Computed values

We ran DFT-PBEsol on CdZn3Te2Se2 in Pmm2 and found that its cell volume is 211.5 Å³, its number of formula units Z is 1 and its volume per atom is 26.43 Å³. We ran DFT-r2SCAN on Sr2AlGeP in P21/m and found that its cell volume (Z = 2) is 269.9 Å³ and its volume per atom is 26.99 Å³. We ran PET-OMat-S (machine-learned potential) on Sr2MgCl6 in C2/m and found that its cell volume (18 atoms) is 482.5 Å³ and its volume per atom is 26.80 Å³. When CuHgZnAlTe4 in I-4 is calculated with r2SCAN+rVV10, the cell volume is 464.5 Å³ and the number of atoms in the cell is 16. We ran DFT (LDA) on WMo4 in Fmmm and found that its cell volume is 303.2 Å³ and its number of formula units Z is 4. We ran DFT-r2SCAN on CsSbTeO6 in Imma and found that its cell volume (36 atoms) is 536.0 Å³. When Zr2NbB4 in Immm is calculated with DFT-PBEsol, the cell volume is 158.3 Å³, the number of formula units Z is 2 and the volume per atom is 11.30 Å³. When ZrNi2Cu in I-4m2 is calculated with DFT-r2SCAN, the cell volume is 106.0 Å³ and the number of atoms in the cell is 8. We ran PET-OMAD-S (machine-learned potential) on CaMgAg4Se8 in I-4 and found that its cell volume (28 atoms) is 647.9 Å³. We ran GFN1-xTB (tight binding) on In3Al2NP4 in R3m and found that its cell volume (hexagonal axes) is 678.0 Å³, its number of atoms in the cell is 30 and its volume per atom is 22.60 Å³. When V2Ni8B in Immm is calculated with DFT-r2SCAN, the cell volume (22 atoms) is 231.2 Å³. We ran r2SCAN+D4 on Ga6Te5Se in Cm and found that its cell volume is 712.6 Å³, its number of atoms in the cell is 24 and its volume per atom is 29.69 Å³.